## Y4RuIr3 in P4/mmm
DFT (r2SCAN) results
formation energy: -0.7 eV per atom

## Heusler LuAu2In
DFT (r2SCAN) results
plasma frequency: 6.96 eV
rms Fermi velocity: 9.77 ×10⁵ m/s
resistivity times mean free path: 10.8 ×10⁻¹⁶ Ω m²

## RbAuSe2 in Cmcm
r2SCAN+rVV10 results
hole mass (along c): 0.84 m_e
hole mass (along b): 1.7 m_e
hole mass (along a): 3.9 m_e

## NaTl3VCl6 in R-3m
r2SCAN+U+rVV10 results
electrons per atom (filled shells, Tl 6s): 1.9
band centre from the valence band top (filled shells, Tl 6s): -4.55 eV
electrons per atom (filled shells, Tl 6p): 0.7
electrons per atom (filled shells, V 3d): 3.6
band centre from the valence band top (filled shells, V 3d): -0.79 eV
electrons per atom (filled shells, Cl 3p): 5.5

## Tm2NiAs2 in P63/mmc
DFT (r2SCAN) results
shear modulus: 55.3 GPa
Young's modulus: 142 GPa
Poisson ratio: 0.28
density: 9.22 g/cm³
hydrostatic bulk modulus: 105 GPa
universal anisotropy index: 0.16

## Sr2Ir2Ga3 in C2/m
DFT (r2SCAN) results
formation energy: -0.6 eV per atom

## FePd5Se in P4/mmm
DFT (r2SCAN) results
volume: 16 Å³ per atom

## Cr3Ge in Fm-3m
DFT (r2SCAN) results
net magnetic moment: 0.5 μB per atom

## Bi7Al16TaSe32 in I4
HSEsol results
formation energy: -0.8 eV per atom

## BaYS2F in P4/mmm
r2SCAN and r2SCAN+rVV10 results
electronic permittivity: 4.53
refractive index: 2.13
birefringence: 0.247
reflectance below the gap: 0.130
electronic polarisability: 15.8 Å³ per formula unit
highest polar longitudinal frequency: 518 cm-1

## Ga3AsS3 in Cm, conduction-band electrons
r2SCAN with spin–orbit coupling results
highest power factor over relaxation time (with a coefficient of at least 100 microvolt per K, 300 K): 2.4 ×10¹⁰ W/(m K² s)
highest power factor over relaxation time (with a coefficient of at least 100 microvolt per K, 600 K): 12 ×10¹⁰ W/(m K² s)
highest power factor over relaxation time (with a coefficient of at least 100 microvolt per K, 900 K): 30 ×10¹⁰ W/(m K² s)

## brannerite-type ZnV2O6 in C2/m
DFT (r2SCAN) results
electron Frohlich coupling: 3.47
electron polaron binding: 223 meV
electron polaron mass: 6.2 m_e
hole Frohlich coupling: 2.61
hole polaron binding: 173 meV
hole polaron mass: 2.7 m_e

## PbAc2Br2 in R-3m
r2SCAN+rVV10 shifted to the HSE06 gap results
refractive index at long wavelengths: 3.21
electronic permittivity: 10.3
refractive index at 589 nm: 2.79
birefringence at long wavelengths: 0.660
birefringence at 589 nm: 0.924
onset of direct absorption at 1 per μm: 0.92 eV

## Ta3Al2Si4 in C2
DFT (r2SCAN) results
shear modulus: 132 GPa
Young's modulus: 318 GPa
Poisson ratio: 0.20
density: 8.70 g/cm³
hydrostatic bulk modulus: 176 GPa
universal anisotropy index: 0.23

## SrCuSbOSe2 in P2_1/m, fluorine on the oxygen site
hybrid DFT (HSE06) results
transition level above valence band (+1/0): 1.14 eV
transition level below conduction band (+1/0): 0.72 eV
transition level above valence band (0/-1): 1.40 eV
transition level below conduction band (0/-1): 0.46 eV

## CaAlF5 in P2_12_12_1
DFT (r2SCAN) results
hole mass (along a): 3.8 m_e

## Mn3RhAs4 in P2/m
DFT (r2SCAN) results
magnetisation: 0.99 T
spin polarisation at Fermi level: 43 %

## Al2TaC2 in Immm, at 3 GPa
r2SCAN+SOC results
density of states within about 0.2 eV of the Fermi level: 0.339 states/eV per atom

## C11H15CuCl2N2O2 in P1, fixed C11H15AuCl2N2O2 cell
rVV10 results
remark: doubtful: the cell isn't fully relaxed
hole mass (harmonic mean over directions): 3.813 m_e

## r-BN(11-26) slab
DFT (r2SCAN) results
surface energy: 3.0 J/m²

## SrAg2SnSe4 in I222
r2SCAN+rVV10 results
shear modulus: 14.1 GPa
Young's modulus: 38.0 GPa
Poisson ratio: 0.34
density: 5.79 g/cm³
hydrostatic bulk modulus: 37.6 GPa
universal anisotropy index: 0.61

## RbBa2MnCl8 in P-1
r2SCAN+U+rVV10 results
effective density of valence states at 300 K: 2.5e+20 per cm³
distance to the next valence band of its spin: 0.18 eV
distance to the valence top of the other spin: 0.03 eV

## ordered CdTe0.75Se0.25 in Pmm2, fluorine on the tellurium site, Wyckoff 1c, x = 0.5, y = 0, z = 0.26
hybrid DFT (HSE06) results
remark: further charges may be stable
transition level above valence band (+1/-1): 1.36 eV
transition level below conduction band (+1/-1): 0.04 eV

## R3m NiS(10-11) on I4/mmm In(101)
r2SCAN+rVV10 results
shortest distance across: 2.56 Å